{"formula": "monoclinic Sn2ZrCu2S5", "sg": "C2/m, no. 12", "xc": "r2SCAN meta-GGA", "VB1–VB2 splitting [eV]": 0.73}